Calculated properties

Calculations on Ca$_3$CuN$_2$O in P4/mmm with HSE06 hybrid DFT yield an elastic stiffness constant C$_{33}$ of 236.6 GPa, an elastic stiffness constant C$_{44}$ of 45.49 GPa, a Poisson's ratio ν$_H$ in the Hill approximation of 0.293, a polycrystalline P-wave velocity of 6.601 km s⁻¹, an isotropic aggregate V$_S$ of 3.573 km s⁻¹ and a θ$_D$ from the mean sound velocity of 481.9 K. Calculations on Fe$_3$CoGa in R-3m (double counting: fixed, bands: r2scan, kelvin: 600) with r²SCAN+DMFT at 600 K with a fixed double counting yield a magnetic-ion PDOS normalized to the total DOS at the poorer DMFT gap edge (0 when the gap is absent or determined by a wide band) of 0.00 % and a site-averaged persistent magnetic moment μ_Fe in DMFT of 1.80 μB.